Within DFT (r2SCAN), Zr3CBiN [P-3m1] is found to have a distance between the nearest zirconium and carbon atoms of 2.27 Å, a distance between the nearest zirconium and nitrogen atoms of 2.28 Å and a distance between the nearest zirconium and bismuth atoms of 3.10 Å.

LaN4Zr3 [P63/mmc] was studied in DFT (r2SCAN), where its occupation n_2p per N atom equals 4.1 and its band center ε_2p − EF of occupied N states equals -4.64 eV.

Within hybrid DFT (HSE06), the vacancy–silicon complex (v_Hf–Si_Hf) in ordered Hf0.5Zr0.5O2 [Pc] (chemically ordered alloy) (remark: Si_Hf–v_Hf(+1) can rearrange into a lower defect; the host may rearrange around Si_Hf–v_Hf(+1); a lower state of Si_Hf–v_Hf(+1) may be missing; shallow levels aren't counted) is found to have a most positive stable charge state of 1 e.

LiZr2RhIrCuSn2 [P3m1] was studied in Boltzmann equation in r2SCAN+rVV10 (remark: without scattering by electrons; metallic, and in good metals electrons carry most of the heat; the lattice part leaves out scattering by electrons, so may be too high), where its ratio of maximum to minimum directional lattice thermal conductivity at 300 K from the Boltzmann transport equation with the r2SCAN functional equals 1.14, its minimum over directions of the lattice thermal conductivity κl at 300 K from r2SCAN Boltzmann transport equals 1.81 W/(m K) and its average lattice thermal conductivity at 300 K from the Boltzmann transport equation with r2SCAN equals 1.98 W/(m K).